First-principles data

According to HSE06, hexagonal ScHfTi4 (P-6) has a near-Fermi-level density of states (DOS, window half-width ≈ 0.4 eV) of 0.619 states/eV per atom, a GH of 61.58 GPa, an E_VRH of 154.8 GPa, a highest zone-center phonon frequency of the computed cell of 275.0 cm⁻¹, a Poisson's ratio (Voigt–Reuss–Hill average) of 0.256 and an aggregate compressional wave velocity VP of 5.606 km s⁻¹.
At the HSE06 level, tetragonal ordered La2Ni3AuSi0.5Ge3.5 (I-42m) shows a near-Fermi-level density of states (DOS, window half-width ≈ 0.4 eV) of 0.382 states/eV per atom.
According to r²SCAN, monoclinic ordered Al0.25In0.5Ga0.25P0.25Sb0.75 (Pm) has a near-Fermi-level density of states (DOS, window half-width ≈ 0.4 eV) of 0.086 states/eV per atom, a highest zone-center phonon frequency of the computed cell of 344.1 cm⁻¹ and a mixing energy relative to In3GaPSb3 and Al3GaPSb3 in the Amm2 structure of 17.17 meV atom⁻¹.
At the HSE06 level, a substitutional Au impurity at the Pd site in tetragonal SrPd4Bi2 (I4/mcm) (12.5% Au-doped) shows a near-Fermi-level density of states (DOS, window half-width ≈ 0.4 eV) of 0.413 states/eV per atom.
According to r²SCAN, orthorhombic La2Ti4Co3Ir (Amm2) has a near-Fermi-level density of states (DOS, window half-width ≈ 0.4 eV) of 0.862 states/eV per atom, a highest zone-center phonon frequency of the computed cell of 310.0 cm⁻¹ and a mixing energy relative to LaTi2Ir2 and LaTi2Co2 in the I4/mmm structure of -0.156 meV atom⁻¹.
At the r²SCAN level, a neutral Co vacancy (next to 6 Co) in TiTa3Co7Cu (P3m1) (36-atom cell) (remark: doubtful) shows a near-Fermi-level density of states (DOS, window half-width ≈ 0.4 eV) of 1.071 states/eV per atom, a spin polarization near EF of -7.08 %, a M_tot per cell of 29.9 μ_B and a largest on-site spin moment of 1.676 μ_B.
According to BEEF-vdW, TiNb4C4 (I4/m) has a near-Fermi-level density of states (DOS, window half-width ≈ 0.4 eV) of 0.435 states/eV per atom.
According to r2SCAN+SOC, a neutral vacant Ge site in tetragonal Zr4NiGe (I422) (periodic cell with 24 atoms) has a near-Fermi-level density of states (DOS, window half-width ≈ 0.4 eV) of 1.115 states/eV per atom.
According to AM05, rutile vanadium dioxide (P42/mnm) has a near-Fermi-level density of states (DOS, window half-width ≈ 0.4 eV) of 0.567 states/eV per atom, a spin polarization near EF of 72.12 % and a largest on-site spin moment of 0.993 μ_B.
According to HISS+SOC, a neutral vacant Ba site in trigonal BaYPt2P2 (P-3m1) (periodic cell with 24 atoms) has a near-Fermi-level density of states (DOS, window half-width ≈ 0.4 eV) of 0.395 states/eV per atom.
At the PBEsol level, monoclinic V3SnO8 (P2) shows a near-Fermi-level density of states (DOS, window half-width ≈ 0.4 eV) of 0.438 states/eV per atom, a spin polarization near EF of 88.37 % and a largest on-site spin moment of 1.127 μ_B.
According to rVV10, Ta2NbSnS8 (Pmm2) has a near-Fermi-level density of states (DOS, window half-width ≈ 0.4 eV) of 0.536 states/eV per atom.
At the PBEsol level, orthorhombic MgIrP (Pnma) shows a near-Fermi-level density of states (DOS, window half-width ≈ 0.4 eV) of 0.324 states/eV per atom.
According to HISS, tetragonal ordered LaPt2Ga1.5Al0.5 (P-4m2) has a near-Fermi-level density of states (DOS, window half-width ≈ 0.4 eV) of 0.543 states/eV per atom.
According to PBEsol, tetragonal RuWO4 (I41md) has a near-Fermi-level density of states (DOS, window half-width ≈ 0.4 eV) of 0.219 states/eV per atom.
According to r²SCAN, hexagonal Mo3AlC2 (P63/mmc) has a near-Fermi-level density of states (DOS, window half-width ≈ 0.4 eV) of 0.699 states/eV per atom, a GH of 109.8 GPa, an E_VRH of 283.4 GPa, a c11 of 363.6 GPa, a c12 of 151.4 GPa and a c13 of 157.0 GPa.
According to GFN1-xTB (tight binding), N substituting for C (next to 4 Si) in GeSi5C2 (P3m1) (1 in 8) has a near-Fermi-level density of states (DOS, window half-width ≈ 0.4 eV) of 0.226 states/eV per atom.
At the r²SCAN level, a substitutional Pb impurity at the Mg site (site 3 of 4) in monoclinic Mg4Pd5Sn6 (Cm) (1/12 substitution) shows a near-Fermi-level density of states (DOS, window half-width ≈ 0.4 eV) of 0.374 states/eV per atom.
According to r²SCAN, orthorhombic FeSnPb (Ima2) (opposite spins on successive (100) layers) has a near-Fermi-level density of states (DOS, window half-width ≈ 0.4 eV) of 0.793 states/eV per atom, a largest on-site spin moment of 2.688 μ_B and an energy difference E − E(FM start) of 375.5 meV per Fe atom.
At the r2SCAN+rVV10 level, orthorhombic W3VSe4Te4 (Pmm2) shows a near-Fermi-level density of states (DOS, window half-width ≈ 0.4 eV) of 0.271 states/eV per atom.
According to LDA, a substitutional Cu impurity at the Ag site (site 2 of 4) in orthorhombic AgAl (Fmm2) (1/12 substitution) has a near-Fermi-level density of states (DOS, window half-width ≈ 0.4 eV) of 0.357 states/eV per atom.
According to MS-PBEl, tetragonal HfTi5N6 (P4/mmm) has a near-Fermi-level density of states (DOS, window half-width ≈ 0.4 eV) of 0.399 states/eV per atom.
According to PBEsol, tetragonal Mn2RuZnN (P4/mmm) has a near-Fermi-level density of states (DOS, window half-width ≈ 0.4 eV) of 0.672 states/eV per atom and a largest on-site spin moment of 2.045 μ_B.
At the r²SCAN level, cubic LiTiPtGa (P-43m) shows a near-Fermi-level density of states (DOS, window half-width ≈ 0.4 eV) of 0.400 states/eV per atom and an energy difference ΔE with respect to the F-43m ordered configuration of 277.4 meV atom⁻¹.
According to PBEsol, the neutral Nb self-interstitial in trigonal Nb10Si6C (P-31m) (periodic cell with 34 atoms) has a near-Fermi-level density of states (DOS, window half-width ≈ 0.4 eV) of 0.483 states/eV per atom.
According to HSE06, a substitutional K impurity at the Sr site in trigonal SrAgCu2Sb2 (P-3m1) (1/4 substitution) has a near-Fermi-level density of states (DOS, window half-width ≈ 0.4 eV) of 0.339 states/eV per atom.
At the HSE06 level, Zr5C2N3 (I4/mmm) shows a near-Fermi-level density of states (DOS, window half-width ≈ 0.4 eV) of 0.224 states/eV per atom.
At the rev-vdW-DF2 level, a substitutional Sr impurity at the Ba site in tetragonal Ba2Zn3In4Sn (P-4m2) (10% Sr-doped) shows a near-Fermi-level density of states (DOS, window half-width ≈ 0.4 eV) of 0.394 states/eV per atom.
At the r²SCAN level, monoclinic Pt7NiGe4 (C2/m) shows a near-Fermi-level density of states (DOS, window half-width ≈ 0.4 eV) of 0.329 states/eV per atom.
According to HSE03, Al substituting for Ge (site 3 of 3) in LiCo6Ge6 (P-31m) (1 in 18) has a near-Fermi-level density of states (DOS, window half-width ≈ 0.4 eV) of 0.320 states/eV per atom.
According to r²SCAN, monoclinic La2Ir2Al3 (C2/m) has a near-Fermi-level density of states (DOS, window half-width ≈ 0.4 eV) of 0.571 states/eV per atom, a GH of 42.10 GPa, an E_VRH of 111.3 GPa, a Poisson's ratio (Voigt–Reuss–Hill average) of 0.322, an aggregate compressional wave velocity VP of 4.363 km s⁻¹ and a shear sound speed (polycrystalline) of 2.237 km s⁻¹.
According to r²SCAN, tetragonal IrAlO4 (I41md) (+1% [110] uniaxial strain) has a near-Fermi-level density of states (DOS, window half-width ≈ 0.4 eV) of 0.307 states/eV per atom, an energy difference ΔE with respect to the unstrained lattice of 0.496 meV atom⁻¹ and a uniaxial stress (tension positive) of 1.719 GPa.